Calculated properties

formula; space group; functional; remark; result
LiAg7 intermetallic; Fm-3m, no. 225; GFN1-xTB (tight binding); -; volume of the conventional unit cell (32 atoms) 589.0 Å³
Hf2FeSi; Amm2; HSE06; doubtful: the cells may be in different spin or electronic states, so their differences needn't come from the stated change; "unit cell volume 133.2 Å³; number of formula units Z 2"
AcRuGe2; Cmcm; r²SCAN; -; volume of the unit cell (Z = 4) 350.9 Å³
AlZnAsS; Pca21, no. 29; HSE06; -; "unit cell volume (16 atoms) 342.6 Å³; volume per atom 21.41 Å³"
calcium vanadium nitride (Ca2VN3); Cmc21, no. 36; r²SCAN; -; unit cell volume (24 atoms) 361.0 Å³
RbTaO4H2; P31m, no. 157; PBEsol; -; "unit cell volume 286.6 Å³; number of formula units Z 3"
CdB2PbO6; R-3, no. 148; HSE06; -; "volume of the conventional unit cell (hexagonal axes) 338.3 Å³; number of formula units Z 3"
ZnBiO2I; I4mm; PBEsol; -; volume of the conventional unit cell (Z = 2) 193.8 Å³
tantalum nickel carbide (Ta2NiC); P63/mmc, no. 194; r²SCAN; -; "conventional cell volume (Z = 2) 106.1 Å³; volume per atom 13.26 Å³"
titanium tantalum oxide (TiTa2O7); C2/m, no. 12; r2SCANh; -; cell volume V (Z = 6) 796.2 Å³
Ti3Ir2Ga3 intermetallic; P-62m, no. 189; r²SCAN; -; "cell volume V 125.8 Å³; number of formula units Z 1"
calcium lanthanum aluminum oxide (CaLa2AlO); P4/mmm, no. 123; HSE06; -; unit-cell volume (Z = 1) 122.8 Å³